Simulation summary

Task: estimate the MACE-MPA-0 (machine-learned potential) result for GaInAl2O6 [P-3m1].
Answer: unit cell volume (10 atoms) 105.3 Å³

Q: What does r2SCAN+rVV10 give for NiRhAl$_{2}$ [Fm$\bar{3}$m]?
A: The unit cell volume (16 atoms) is 200.5 Å³ and the volume per atom is 12.53 Å³.